r2SCAN+rVV10 shifted to the HSE06 gap run on C10H15CuN3O4 [P-1, #2] finished: long-wavelength limit of the optical refractive index n∞ = 1.65, ε∞ = 2.74, refractive index at a wavelength of 589 nm = 1.68, long-wavelength Δn = 0.185, birefringence Δn at 589 nm = 0.196, constringence = 32
r2SCAN+rVV10 with HSE06 band edges run on YRbS2 [R-3m, #166], zirconium-for-yttrium substitution (Zr_Y) (remark: further charges may be stable) finished: emission FWHM at 300 K for hole capture in charge state 0 = 0.35 eV
r2SCAN run on Pd5Ca [P6/mmm, #191], (10-11)-oriented surface, top layer a half layer of Pd, then CaPd2 finished: work function = 4.26 eV
HSE06 with spin–orbit coupling run on Al0.375Ga0.625As0.6875P0.3125–In0.125Al0.3125Ga0.5625As heterointerface grown on GaAs(001) finished: CBO (second layer relative to the first layer) = -0.113 eV, VBO (first layer relative to the second layer) = -0.189 eV, calculated bandgap of the first layer = 1.873 eV, calculated bandgap of the second layer = 1.570 eV
r2SCAN+rVV10 with HSE06 band edges run on TeO3(11-20) on top of AlInAs2(100) [zincblende (110)] finished: VBO (film relative to the substrate) = -2.92 eV, CBO (film relative to the substrate) = -1.18 eV
r2SCAN run on Pt3RhSr2 [R-3m, #166] finished: volume per atom = 19.6 Å³ per atom
r2SCAN run on SnNi2La [Pnma, #62] finished: electric field gradient (EFG) Vzz at lanthanum nuclei = 3.71 ×10²¹ V/m², La-site field-gradient asymmetry parameter = 0.64, magnitude of e²qQ/h at the La site = 18.5 MHz, highest La NQR frequency = 3.78 MHz, electric field gradient (EFG) Vzz at nickel nuclei = 4.70 ×10²¹ V/m², Ni-site field-gradient asymmetry parameter = 0.46
r2SCAN+rVV10 with HSE06 band edges run on NdHg(100)/TeO2(100) interface (remark: this method failed a lab check: a barrier's change between two metals on one substrate; 4f levels left out) finished: electron injection barrier = 1.85 eV, hole injection barrier = 2.28 eV
r2SCAN run on LaCsSe2 [R-3m, #166] finished: softest optical mode frequency at q = 0 (negative if unstable) = 53.17 cm^-1, directionally averaged lattice thermal conductivity κL at 300 K = 2.096 W m⁻¹ K⁻¹, κL (⊥ c, 300 K) = 2.442 W m⁻¹ K⁻¹, lattice thermal conductivity in the c direction at 300 K = 1.403 W m⁻¹ K⁻¹, average lattice thermal conductivity of the isotopically pure crystal at 300 K = 2.111 W m⁻¹ K⁻¹
r2SCAN run on Mg2BaSi2O7 [C2/c, #15] finished: volumetric mass density = 3.72 g/cm^3, E_hull (compound itself excluded from the hull) = 3 meV per atom, energy of cohesion = 6.04 eV atom⁻¹
HSE06 run on OsS2Cl12 [C2/m, #12], fixed OsS2Br12 cell finished: net magnetization = 0.13 μ_B/atom
r2SCAN+D3(BJ) run on La4Te3SeS2 [Pm, #6] finished: hole effective mass (harmonic mean over directions) = 1.670 m0, ω_max(Γ) of the simulation cell = 214.2 cm^-1, ΔH_mix relative to La2Te2S (R-3m) and La2Se2S (R-3m) = 2.424 meV per atom
HSE06 run on SrCrP2O8 [C2/m, #12] finished: max. abs. magnetic moment per Cr atom (within atomic spheres) = 1.72 Bohr magnetons
r2SCAN+D3(BJ) run on C12H12N2Te2 [P-1, #2] finished: calculated Eg^dir = 1.580 eV
r2SCAN run on Al4Pr3Si6 [P-3m1, #164] finished: wavelength of the dip in R(λ) = 530 nm, reflectivity at the bottom of the spectral dip = 46 %
r2SCAN+rVV10 run on BiPtBa [P63/mmc, #194] finished: net spin magnetic moment including spin–orbit interaction = 0.15 μB per formula unit
r2SCAN run on CuPt4Nb5 [P4/mmm, #123] finished: dNN(Nb–Cu) = 2.75 angstrom, closest Nb–Nb contact distance = 2.80 angstrom, closest Pt–Pt contact distance = 2.80 angstrom
HSE06 run on SrLi2GeS4 [I-42m, #121], missing germanium atom (v_Ge) (remark: further charges may be stable) finished: (2+/0) charge transition level above the VBM = 1.61 eV, (2+/0) charge transition level below the CBM = 1.64 eV, (0/2-) charge transition level above the VBM = 1.62 eV, (0/2-) charge transition level below the CBM = 1.62 eV, (2-/4-) charge transition level above the VBM = 2.97 eV, (2-/4-) charge transition level below the CBM = 0.27 eV
SCAN run on Sr2Sb [I4/mmm, #139], tin-for-antimony substitution (Sn_Sb), substituted fraction x = 1/10 finished: net spin magnetization integrated over the cell = 1 Bohr magnetons, largest atomic spin magnetic moment = 0.055 Bohr magnetons
PBEsol run on Mn2FeNi [Pmm2], at 4 GPa finished: volume per atom = 10.0 Å³ per atom
r2SCAN+rVV10 shifted to the HSE06 gap run on Cu2TlRbBr4 [I222, #23] finished: long-wavelength limit of the optical refractive index n∞ = 1.97, ε∞ = 3.87, refractive index at a wavelength of 589 nm = 2.04, long-wavelength Δn = 0.029, birefringence Δn at 589 nm = 0.024, constringence = 18
r2SCAN run on ZnTi2 [Cmcm, #63] finished: Ti-3d N(EF) per eV per Ti atom = 0.94, Zn-3d N(EF) per eV per Zn atom = 0.018
MACE-MPA-0 (machine-learned potential) run on Pd3Co [P63/mmc], +1.5% biaxial strain in the (0001) plane finished: E_strain = 5.483 meV per atom, mean in-plane stress σ∥ (positive = tensile) = 3.859 GPa
r2SCAN run on YZr2Ni9 [P4/mmm] finished: unscreened plasma frequency = 3.31 eV, RMS Fermi velocity = 4.63 ×10⁵ m/s, ρ0 × λ = 27.7 ×10⁻¹⁶ Ω m², minimum unscreened plasma frequency = 3.00 eV, maximum plasma frequency = 3.45 eV, ρλ along the most favorable axis = 25.6 ×10⁻¹⁶ Ω m²